formula; symmetry; functional; unit-cell volume [Å³]; number of atoms in the cell; volume per atom [Å³]
IrGe2; Pnnm, orthorhombic; DFT (r2SCAN); 102.8; 6; 17.14